According to r²SCAN, Nd5Co19B6 (No. 191) has an unscreened intraband plasma energy of 1.90 eV, a smallest eigenvalue of the unscreened plasma frequency tensor of 1.81 eV, a first (lowest) plasmon energy of 14.79 eV, a −Re(ε)/Im(ε) at a wavelength of 633 nm of 0.11, a solar absorptivity of the opaque material of 40 % and a visible light transmission (VLT) through a 10 nm film of 21 %.